| formula | space group | case | theory | remark | result |
|---|---|---|---|---|---|
| CaTiIrAl | P4/nmm | - | DFT (LDA) | doubtful: the average over energy may be far from the value at the Fermi level itself, and can even change the other way | density of states within about 0.2 eV of the Fermi energy 0.331 states/eV per atom |
| La2CdSi2 | C2/m | - | DFT-PBEsol | - | density of states within about 0.2 eV of the Fermi energy 0.446 states/eV per atom |
| B1 Lu1 P1 Ru2 | No. 63 | - | hybrid DFT (HSE06) | - | density of states within about 0.2 eV of the Fermi energy 0.326 states/eV per atom |
| (0001) Au6 Bi2 Ge1 surface | No. 164 | thickness t = 11.6 Å | HSE03 | - | density of states within about 0.2 eV of the Fermi energy 0.326 states/eV per atom |
| WFe2Ni | I-4m2 | (100) surface, 5.4 Å film | DFT-PBEsol | - | density of states within about 0.2 eV of the Fermi energy 1.095 states/eV per atom; spin polarization ratio near the Fermi energy -15.14 %; largest local spin magnetic moment μ_spin 2.668 μB |
| Ge3SiC2 | Imm2 | - | LAK | - | density of states within about 0.2 eV of the Fermi energy 0.208 states/eV per atom |
| Ir1 Sn2 | No. 225 | - | HSEsol | - | density of states within about 0.2 eV of the Fermi energy 0.353 states/eV per atom; average Fermi velocity 9.194 10⁵ m/s |
| Co1 Ni1 Sc6 | No. 47 | +2.4% uniaxial deformation along [010] | DFT-PBEsol | - | density of states within about 0.2 eV of the Fermi energy 1.460 states/eV per atom; spin polarization ratio near the Fermi energy -0.03 %; largest local spin magnetic moment μ_spin 0.246 μB; energy relative to the unstrained structure 2.837 meV atom⁻¹; longitudinal stress in uniaxial tension (+) or compression (−) 2.024 GPa |